Task: estimate the DFT (PBE) result for AlB3O6 [No. 5].
Answer: unit cell volume (Z = 4) 784.8 Å³